We ran DFT (LDA) on Ni$_2$GaAl (space group P4/mmm) and found that its cell volume is 45.87 Å³ and its number of formula units Z is 1.
We ran DFT-PBEsol on Ta$_3$W$_3$Cr$_2$ (space group Immm) and found that its cell volume is 245.1 Å³ and its number of formula units Z is 2.